[r²SCAN] double perovskite strontium aluminum niobate: total magnetic moment = 0.00 μB per formula unit
[r2SCAN+rVV10] Tl2CdTiTe4 [I-42m]: total spin moment per formula unit = 0.00 μB
[r²SCAN] YSiBr [P4/nmm]: total magnetic moment = 0.00 μB per formula unit
[PBEsol] CoNi2Cu2 [R-3m] (remark: the magnetic order is undecided): total magnetic moment = 0.00 μB per formula unit
[r2SCAN+U] Na2LiNi3O6 [P-1]: total magnetic moment per formula unit = 0.00 μB
[PBE] Hf2Zr6Co3Ni [C222]: magnetic moment per formula unit = 0.00 μB
[r²SCAN] La7Os4C9 [C2/m]: magnetic moment = 0.00 μB/formula unit
[PBEsol] SnGeMnTe4 [Cm] (remark: another spin order may be lower): total magnetic moment = 3.52 μB/formula unit